Calculated properties

Calculations on trigonal K2PbF6 in P-3m1, trigonal with DFT (PBEsol) yield a volume of the unit cell of 145.7 Å³, a number of atoms in the cell of 9 and a volume per atom of 16.18 Å³.
Calculations on rhombohedral Ga2Al3As4Bi in R3m, rhombohedral with DFT (PBE) yield a volume of the unit cell (hexagonal axes) of 761.4 Å³ and a number of formula units Z of 3.
With DFT (PBEsol), we obtain for rhombohedral CsRb2Au3Bi2 in R-3m, rhombohedral a volume of the unit cell (hexagonal axes) of 806.8 Å³, a number of atoms in the cell of 24 and a volume per atom of 33.62 Å³.
With r2SCANh, we obtain for orthorhombic SrCuO2 a volume of the unit cell of 226.6 Å³ and a number of formula units Z of 4.
With MACE-MPA-0+D3(BJ) (machine-learned potential), we obtain for Cs4H4TeS3 in Cm a volume of the unit cell (24 atoms) of 688.0 Å³.
Calculations on rhombohedral LuNiF6 in R-3, rhombohedral with PET-OMat-S (machine-learned potential) yield a volume of the unit cell (hexagonal axes) of 360.8 Å³, a number of atoms in the cell of 24 and a volume per atom of 15.04 Å³.
Calculations on monoclinic C6H9N3S2 in P21, monoclinic with r2SCAN+D3(BJ) yield a volume of the unit cell of 462.6 Å³ and a number of formula units Z of 2.
Calculations on orthorhombic MgMnPt2 in Pmmm, orthorhombic with PET-OMat-S (machine-learned potential) yield a volume of the unit cell (Z = 1) of 61.70 Å³ and a volume per atom of 15.43 Å³.
Calculations on WIrPt in Imm2 with r2SCAN meta-GGA yield a volume of the unit cell of 89.70 Å³ and a number of formula units Z of 2.
With MACE-MPA-0 (machine-learned potential), we obtain for hexagonal Ti4In3 in P6/mmm, hexagonal a volume of the unit cell of 135.9 Å³ and a number of formula units Z of 1.
Calculations on orthorhombic Sc5In in Cmmm, orthorhombic with r2SCAN meta-GGA yield a volume of the unit cell (12 atoms) of 286.2 Å³.
Calculations on tetragonal Tl5Al3Se8 in P-42m, tetragonal with r2SCAN+rVV10 yield a volume of the unit cell (16 atoms) of 425.0 Å³.
Calculations on orthorhombic SnPbZr2O6 in Pmm2, orthorhombic with DFT (PBE) yield a volume of the unit cell (Z = 1) of 148.7 Å³ and a volume per atom of 14.87 Å³.
With SevenNet-l3i5 (machine-learned potential), we obtain for Mg2AgGaSe4 in I-42m a volume of the unit cell (Z = 2) of 423.5 Å³.
Calculations on tetragonal CaNi2P2 in I4/mmm, tetragonal with DFT (PBEsol) yield a volume of the unit cell of 138.1 Å³ and a number of atoms in the cell of 10.
Calculations on trigonal CsY(TeO3)2 in P-3, trigonal with r2SCAN+rVV10 yield a volume of the unit cell (Z = 1) of 241.5 Å³.
With r2SCAN+rVV10, we obtain for orthorhombic BeTe in Pnnm, orthorhombic a volume of the unit cell of 187.9 Å³ and a number of atoms in the cell of 8.
Calculations on trigonal MnBrCl in P3m1, trigonal with r2SCAN+rVV10 yield a volume of the unit cell of 73.26 Å³ and a number of formula units Z of 1.
Calculations on CsKPt3Se4 in Fmm2 with r2SCAN0 yield a volume of the unit cell (Z = 4) of 1027 Å³.
Calculations on trigonal ordered PbSe0.5Te0.5 in P3m1, trigonal with DFT (PBEsol) yield a volume of the unit cell (4 atoms) of 154.4 Å³.
Calculations on rhombohedral SrLaBiS in R3m, rhombohedral with SevenNet-0 (machine-learned potential) yield a volume of the unit cell (hexagonal axes, 12 atoms) of 392.3 Å³.
Calculations on tetragonal Co2LiGe in P4/mmm, tetragonal with DFT (PBEsol) yield a volume of the unit cell of 43.43 Å³ and a number of atoms in the cell of 4.
Calculations on rhombohedral CuS2 in R3m, rhombohedral with rev-vdW-DF2 yield a volume of the unit cell (hexagonal axes, 9 atoms) of 179.5 Å³.
Calculations on 4H-SnS2 in P63mc, hexagonal with MACE-MPA-0+D3(BJ) (machine-learned potential) yield a volume of the unit cell (6 atoms) of 133.1 Å³.
With r2SCAN+rVV10, we obtain for NaSnP in P63mc a volume of the unit cell (6 atoms) of 150.9 Å³.
With BEEF-vdW, we obtain for Cs2ReF2I4 in I4/mmm a volume of the unit cell of 756.7 Å³ and a number of formula units Z of 2.
Calculations on Na2Li3RuO4 in C2 with r2SCAN meta-GGA yield a volume of the unit cell (Z = 2) of 231.6 Å³.
With r2SCAN meta-GGA, we obtain for orthorhombic BiNbO4 in Pnna, orthorhombic a volume of the unit cell of 336.0 Å³ and a number of atoms in the cell of 24.
With SevenNet-l3i5 (machine-learned potential), we obtain for trigonal CrCdSTe in P3m1, trigonal (remark: doubtful: it relaxed to a cell whose proportions differ from the given one's by over 8%) a volume of the unit cell (Z = 1) of 88.14 Å³.
Calculations on tetragonal Ir2ZrGa in I4/mmm, tetragonal with r2SCAN meta-GGA yield a volume of the unit cell of 126.4 Å³ and a number of formula units Z of 2.
With DFT (PBEsol), we obtain for tetragonal Y3CuO in P4/mbm, tetragonal a volume of the unit cell of 197.1 Å³, a number of formula units Z of 2 and a volume per atom of 19.71 Å³.
Calculations on tetragonal LaCuZnGa2 in I-4m2, tetragonal with r2SCAN+D3(BJ)-ATM yield a volume of the unit cell of 186.8 Å³ and a number of formula units Z of 2.